Simulation summary

Within evGW0@PBEsol, AlAsSeZn (space group #160) (-0.5% equibiaxial strain in (0001)) is found to have a computed minimum direct energy gap of 2.554 eV. CoF6Ti (space group #148) was studied in r2SCAN+U, where its maximum phonon frequency equals 713 cm⁻¹, its highest long-wavelength LO phonon frequency ωLO equals 713 cm⁻¹, its first moment of the normalized phonon density of states equals 296 cm⁻¹, its θD (from mean phonon frequency) equals 568 K, its largest phonon band gap equals 87 cm⁻¹ and its zero-point vibrational energy equals 55.1 meV per atom. Within r2SCAN+rVV10, PRb3S4 (space group #62) is found to have a modulus of elasticity in shear of 9.6 GPa, a Young's modulus of elasticity of 24.9 GPa, a Poisson ratio of 0.30, a ρ of 2.97 g/cc, a bulk modulus −V(∂P/∂V) of 21.1 GPa and an elastic anisotropy index Aᵁ of 0.08. Au6ZnZr2 (space group #12) was studied in r2SCAN, where its unscreened plasma frequency equals 3.59 eV, its root-mean-square Fermi velocity equals 5.05 ×10⁵ m/s, its figure of merit ρ0λ equals 21.8 ×10⁻¹⁶ Ω m², its lowest Drude plasma frequency equals 3.18 eV, its highest plasma frequency ωp in any direction equals 4.25 eV and its resistivity–mean free path product along the best axis equals 17.2 ×10⁻¹⁶ Ω m².